First-principles data

1. Ba3P3I2 (No. 62): r2SCAN+rVV10 conventional cell volume (Z = 4) 1110 Å³
2. NiCuGa (No. 38): rVV10 cell volume V (Z = 4) 177.9 Å³, volume per atom 14.82 Å³
3. MnSnAs2O8 (No. 12): PBE cell volume V 325.8 Å³, number of atoms in the cell 24
4. LaNiIn2 (No. 63): r2SCAN cell volume (16 atoms) 363.7 Å³
5. CsRbHg3Sn2S8 (No. 1): HSE06 (remark: doubtful: it relaxed to a cell whose proportions differ from the given one's by over 8%) cell volume V (Z = 1) 482.3 Å³
6. Mn6IrNi (No. 187): PW91 unit cell volume (Z = 1) 89.98 Å³, volume per atom 11.25 Å³
7. Ba2MnO4 (I4/mmm): PBEsol (remark: not the ground state) volume of the unit cell 199.3 Å³, number of formula units Z 2
8. Pb2IrO4 (I4/mmm): OFR2 unit cell volume 197.9 Å³, number of atoms in the cell 14
9. Ru2PtNi (No. 65): MACE-MPA-0 (machine-learned potential) volume of the unit cell (Z = 2) 109.8 Å³
10. In4P2AsSb (I-4): PBEsol volume of the unit cell 450.7 Å³, number of formula units Z 2
11. K4Ga3AlO8 (No. 29): r2SCAN cell volume V 951.7 Å³, number of formula units Z 4, volume per atom 14.87 Å³
12. Y2Pd4Sn (No. 166): PBEsol conventional cell volume (hexagonal axes) 408.2 Å³, number of atoms in the cell 21, volume per atom 19.44 Å³
13. ScSiGeTaO8 (No. 119): PBEsol volume of the unit cell 259.3 Å³, number of atoms in the cell 24, volume per atom 10.81 Å³
14. In2BiO2 (No. 69): MACE-MPA-0 (machine-learned potential) cell volume (Z = 4) 390.1 Å³
15. TiAl8 (I4/mmm): PBEsol cell volume 289.0 Å³, number of atoms in the cell 18
16. hexagonal molybdenum phosphide: PBE volume of the unit cell (Z = 1) 29.11 Å³